First-principles data

ScZrN (P-6m2, #187) was studied in r²SCAN, where its bulk modulus B equals 124 GPa.
Li3MgBe2P3 (I4mm, #107) was studied in r²SCAN, where its bulk modulus B equals 67 GPa.
Mg3Pd6Ag2Au (C2/m, #12) was studied in EAM (force field) (remark: doubtful: it relaxed to a cell whose proportions differ from the given one's by over 8%), where its bulk modulus B equals 114 GPa.
Co3PdSb8 (P2/m, #10) was studied in r²SCAN, where its bulk modulus B equals 102 GPa.
SrPd4Ag (F-43m, #216) was studied in HISS, where its bulk modulus B equals 97 GPa.
Within PET-MAD-S 1.6 (machine-learned potential), Cu2HgGeTe3Se (Cm, #8) is found to have a bulk modulus B of 52 GPa.
Y4NSe2S (P2/m, #10) was studied in r²SCAN, where its bulk modulus B equals 98 GPa.
Within PBEsol, V4WRu (P4/mmm) is found to have a bulk modulus B of 248 GPa.
Within r²SCAN, YbVO3 (Pnma, #62) is found to have a bulk modulus B of 198 GPa.
Cu12GaAl3 (P4/mmm, #123) was studied in r²SCAN, where its bulk modulus B equals 151 GPa.
Within r²SCAN, K2B2S7 (C2/c, #15) is found to have a bulk modulus B of 20 GPa.
Within r2SCAN+rVV10, Ca2SnGeSe4 (P2/m, #10) is found to have a bulk modulus B of 56 GPa.